DFT results

Task: estimate the r2SCAN+rVV10 result for orthorhombic Al3InN2PAs (Pmm2, no. 25) (remark: doubtful: it includes the strain energy of another functional's geometry).
Answer: enthalpy of mixing ΔH_mix from the Pmm2 end members In4N2PAs and Al4N2PAs -6.049 meV atom⁻¹